Compound & Symmetry & Method & Formation energy relative to the convex hull [meV atom⁻¹] & Cohesive energy (E_coh) [eV atom⁻¹] & Total DOS at the Fermi energy [per eV per atom] & γ_bare [mJ/(mol K²)] & Mass density [g cm⁻³] & Spin-orbit-corrected formation energy per atom [eV atom⁻¹] \\
\hline
orthorhombic CsEuInTe3 & Cmcm & r2SCAN+rVV10 & 35 & 3.46 & 0.36 & 5.16 & 5.41 & -1.233 \\
Sr2Mg4Pt3 & P-62m & r2SCAN & 5 & 3.83 & 0.32 & 6.66 & 7.04 & -0.740 \\